formula, symmetry, functional, result
hexagonal CaFCl, No. 194, PBE, volume of the unit cell 112.2 Å³; number of atoms in the cell 6
cubic Li2InSn, No. 225, PBEsol, volume of the unit cell 304.7 Å³; number of formula units Z 4
orthorhombic ErTmAu2, No. 38, r2SCAN, volume of the unit cell (8 atoms) 181.4 Å³
tetragonal RhCuAl4, No. 123, MACE-MPA-0 (machine-learned potential), volume of the unit cell (6 atoms) 99.68 Å³
RbCu4Se3, P4/mmm, r2SCAN, volume of the unit cell 161.1 Å³; number of formula units Z 1
cubic Li2CuAl, No. 216, r2SCAN, volume of the unit cell 217.4 Å³; number of formula units Z 4
C24H12Br2F8N6O2, P-1, r2SCAN+rVV10, volume of the unit cell 598.3 Å³; number of atoms in the cell 54
C14H28N2O8, P-1, r2SCAN+rVV10, volume of the unit cell 398.8 Å³; number of formula units Z 1
orthorhombic Li4Rh3Ge, No. 31, r2SCAN, volume of the unit cell (Z = 2) 211.7 Å³
monoclinic Ca2Ni2Ga3, No. 12, SevenNet-0 (machine-learned potential), volume of the unit cell (Z = 2) 259.5 Å³
orthorhombic Mn2Fe2PdNi, No. 38, MACE-MPA-0 (machine-learned potential), volume of the unit cell (12 atoms) 152.1 Å³; volume per atom 12.68 Å³
cubic IrPt3, No. 221, PBEsol, volume of the unit cell (4 atoms) 59.14 Å³
orthorhombic CaMgF4, No. 65, PBE, volume of the unit cell 165.8 Å³; number of formula units Z 2
hexagonal perovskite BaNiO3, -, r2SCAN+U, volume of the unit cell 132.1 Å³; number of formula units Z 2; volume per atom 13.21 Å³
tetragonal Sr2LaVO6, No. 87, PBE+U, volume of the unit cell (Z = 2) 292.0 Å³
tetragonal CuCo7, No. 123, MEAM (force field), volume of the unit cell 89.58 Å³; number of formula units Z 1; volume per atom 11.20 Å³